Q: What does WC give for LuGaO3 (#74)?
A: The unit cell volume (20 atoms) is 219.7 Å³.

Task: estimate the PBEsol result for SrPb (#63).
Answer: unit cell volume 283.3 Å³ and number of formula units Z 4

Q: What does LDA give for NaCl-type barium telluride?
A: The volume of the conventional unit cell (8 atoms) is 324.4 Å³ and the volume per atom is 40.55 Å³.

Task: estimate the PBEsol+U result for Pb2HfTiSe6 (#25) (remark: doubtful: it relaxed to a cell whose proportions differ from the given one's by over 8%).
Answer: cell volume 274.3 Å³ and number of formula units Z 1

Q: What does r²SCAN give for MoGeSi (Fdd2)?
A: The volume of the conventional unit cell is 341.4 Å³, the number of atoms in the cell is 24 and the volume per atom is 14.22 Å³.

Q: What does LDA give for InAl2P2Sb (P3m1)?
A: The conventional cell volume (Z = 1) is 144.3 Å³.

Q: What does r²SCAN give for Mn3Sb (P63/mmc)?
A: The volume of the conventional unit cell (Z = 2) is 132.2 Å³.

Task: estimate the LDA result for alpha-molybdenum trioxide (#62).
Answer: cell volume (16 atoms) 190.0 Å³ and volume per atom 11.88 Å³